Simulation summary

Cs2NaCrF6 (space group Fm-3m) by PBE+U → total magnetic moment 3.0 μB/formula unit
MgTi2Al3 (space group Cmmm) by r2SCAN meta-GGA → total magnetic moment 0.00 μB/formula unit
CoPt5Cu4 (space group P4/mmm) by DFT (PBEsol) → total magnetic moment 2.71 μB/formula unit
ScMgGa2 (space group P4/mmm) by r2SCAN meta-GGA → total magnetic moment 0.00 μB/formula unit